Computed values

When Rb3Sn2O3Br (space group P-3m1) is calculated with the Wannier-Mott model (on r²SCAN's masses and permittivity), the Wannier–Mott exciton Rydberg energy Ry* is 0.338 eV and the effective Bohr radius of the Mott-Wannier exciton is 5.9 angstrom.